DFT results

formula	space group	functional	CIE L*	a*	b* (CIELAB color)	CIELAB chroma C*
tetragonal Ba-Ca-Cu compound Ba2CaCu2	P4/mbm, No. 127	r²SCAN	77	2	5	6
monoclinic Ca-Pt-Al compound Ca3PtAl3	C2/m, No. 12	r²SCAN	82	0.00	5	5
La5Sn3O	P63/mcm	r²SCAN	74	-5	4	6
rhombohedral La-Rh-Sn compound La3Rh8Sn	R3m, No. 160	r²SCAN	81	4	5	6
tetragonal zirconium niobium carbide Zr4NbC5	I4/mmm, No. 139	r²SCAN	72	-1	4	4
La2MgPd4Sb3	P-4m2	r²SCAN	73	-1	3	3
orthorhombic strontium iridium antimonide SrIrSb	Pnma, No. 62	r²SCAN	68	8	7	10
NdAgPb	P63mc	r²SCAN	78	0.00	6	6
cubic Ta-Fe compound TaFe	Pm-3m, No. 221	r²SCAN	78	1	0.00	1
orthorhombic rhodium tin boride Rh5SnB2	Immm, No. 71	r²SCAN	79	1	5	5
Y2NiRh	Amm2	r²SCAN	81	0.00	3	3
tetragonal Cr1 Mg1 N1 O1	P4/mmm, No. 123	r²SCAN	58	0.00	-7	7
orthorhombic La-Y-Bi compound LaY2Bi3	Immm, No. 71	r2SCAN+rVV10	70	0.00	-1	1
rhombohedral Ge3 Sc8 Si1 Te4	R-3m, No. 166	r²SCAN	69	4	0.00	4
orthorhombic niobium palladium carbide Nb3PdC	Cmcm, No. 63	r²SCAN	80	-2	5	6
hexagonal ordered LaGa1.5Al1.5	P-6m2, No. 187	r²SCAN	84	1	4	5